Calculated properties

DFT (r2SCAN) run on B1 YN finished: conventional cell volume = 117.4 Å³, number of formula units Z = 4, volume per atom = 14.67 Å³